Simulation summary

According to r²SCAN, Ce3Nd4SmN8 in R-3m has a net moment without the 4f moments of Nd and Sm of 0.00 μB per formula unit.